Simulation summary

formula, functional, remark, result
amorphous Al57Ca43 oxide, r2SCAN+rVV10, a learned potential made the glass, mean Born charge (Al) 2.52 e; mean Born charge (Ca) 2.32 e; mean Born charge (O) -1.89 e
melt-quenched amorphous Si-Ti-O (cation ratio Si:Ti = 84:16), r2SCAN+rVV10, a learned potential made the glass, mean Born charge (O) -1.71 e; mean Born charge (Si) 3.36 e; mean Born charge (Ti) 3.74 e
amorphous P13Sb8S79, r2SCAN+rVV10, a learned potential made the glass, mean Born charge (P) 2.40 e; mean Born charge (S) -0.71 e; mean Born charge (Sb) 3.15 e
amorphous Sb57S43, r2SCAN+rVV10, a learned potential made the glass, mean Born charge (S) -2.52 e; mean Born charge (Sb) 1.89 e